DFT results

Crystal & Symmetry & Functional & Largest {hkl} Wulff area fraction [%] & Elongation ratio of the Wulff shape & Wulff crystal sphericity & 5 nm particle formation energy [eV/atom] \\
\hline
Zr$_3$C$_2$Te & P6$_3$/mmc & DFT-r2SCAN & 44 & 1 & 0.87 & -0.838 \\